## Er4NiGa12 in Im-3m
r2SCAN results
absorption cross section per unit volume of a small sphere in water from 400 to 700 nm: 10 μm²/μm³
absorption cross section per unit volume of a small sphere in water from 700 to 1350 nm: 3.4 μm²/μm³

## YCuO3 in Pbcm, calculated at 600 K
r2SCAN results
phonon thermal conductivity in the a direction inside one 100 nm grain: 2.7 W/(m·K)
intragrain lattice thermal conductivity along b for a grain size of 100 nm: 3.1 W/(m·K)
c-axis κph within one 100 nm crystallite: 5.3 W/(m·K)

## Y6MgAl5 in Cmmm
r2SCAN results
TCR at 300 K: 0.36 % per K
resistivity ρ at T = 77 K: 4.4 μΩ·cm
ρ_wire (8 nm, 300 K, best of three axes): 52 μΩ·cm
electronic mean free path λ at T = 300 K weighted by contribution to the current: 10 nm
Drude relaxation time at 300 K: 20 fs
Wiedemann–Franz estimate of κe at T = 300 K: 27 W/(m·K)

## BaGd2ZnO5 in Pnma
r2SCAN shifted to the HSE06 gap results
direct absorption onset at α = 1 μm⁻¹: 5.09 eV
computed absorption onset energy minus bandgap: 0.52 eV
direct absorption onset at α = 10 μm⁻¹: 5.74 eV
linear absorption coefficient (direct transitions, 589 nm): 0.00 per μm
ideal PCE at 0.5 μm absorber thickness (direct transitions only): 0.0 %

## YMgIn in P-62m
r2SCAN with spin–orbit coupling results
remark: The undoped crystal's own electrons and holes change the coefficient by 10 μV/K or more up to 10²⁰ per cm³ at 300 K, up to 10²¹ at 600 K and up to 10²¹ at 900 K, and the second set's often at heavier doping and lower temperature too. Those values, of which some even have their sign reversed, hang on the overlap, and on giving electrons and holes the same relaxation time. r2SCAN can close a real gap. HSE06 gives these bands no gap
ni at 300 K: 3e+20 per cm³
ni at 600 K: 3.5e+20 per cm³
ni at 900 K: 4.4e+20 per cm³

## Ag24Mg7TiF48 in P-1
r2SCAN results
remark: the magnetic order is undecided
net magnetic moment μ: 0.1 μ_B/atom

## MgCdInCl5 in C2/c
r2SCAN+rVV10 results
electric field gradient Vzz at Mg: -0.67 ×10²¹ V/m²
(Vxx − Vyy)/Vzz at the Mg site: 0.52
unsigned quadrupole coupling constant (QCC) of Mg: 3.22 MHz
highest Mg NQR frequency: 0.922 MHz
electric field gradient Vzz at Cd: -5.56 ×10²¹ V/m²
(Vxx − Vyy)/Vzz at the Cd site: 0.38

## BiPO4(100) surface in Cmcm, slab thickness = 7.0 Å
HSE06 results
surface ionization energy: 7.1 eV

## Ni2MnIn in I4/mmm
r2SCAN results
density of states at the Fermi level: 0.41 per eV per atom

## PdAu6Al in Amm2
r2SCAN results
Re εr at 633 nm wavelength: -11
ε2 at 633 nm: 10

## InVO4, (001) slab, roughly 7 Å in thickness, outermost O sites occupied by Se
PBEsol results
work function: 4.9 eV

## Ba3ScZn4 in P4/mmm
r2SCAN results
C11: 46.4 GPa
C12: 22.4 GPa
C13: 20.3 GPa
C33: 59.9 GPa
C44: 19.1 GPa
C66: 29.5 GPa

## C6H8MnO4S2 in P21212
r2SCAN+rVV10 results
Mn phonon band center: 184 cm⁻¹
H phonon band center: 1666 cm⁻¹
C phonon band center: 830 cm⁻¹
O phonon band center: 493 cm⁻¹
S phonon band center: 306 cm⁻¹

## Pt3Ni3Mg2 in Pmmm
SevenNet-0 (machine-learned potential) results
average volume per atom: 14 Å³ per atom

## Mn7C in C2/m
r2SCAN results
maximum atomic magnetic moment μ_max: 3.83 μ_B
magnetic polarization J: 0.00 T
absolute spin polarisation at the Fermi level: 0.00 %
energy change from FM to the most stable non-FM ordering: -149 meV per magnetic atom

## CuPtAsS2 in Cmc21
r2SCAN results
C11: 190 GPa
C12: 100 GPa
C13: 62.1 GPa
C22: 183 GPa
C23: 63.6 GPa
C33: 250 GPa